DFT results

## Ba₃V₂O₈ (R3̄m)
PBEsol results
cell volume (hexagonal axes, 39 atoms): 602.8 Å³

## ScTh₂SiN₅ (Imma)
r2SCAN results
cell volume: 483.1 Å³
number of atoms in the cell: 36
volume per atom: 13.42 Å³

## rocksalt CsF (Fm3̄m)
LDA results
cell volume (Z = 4): 195.1 Å³

## Ga₄Al₄TeSe₇ (P3m1)
r2SCAN+D3(BJ) results
cell volume: 405.7 Å³
number of formula units Z: 1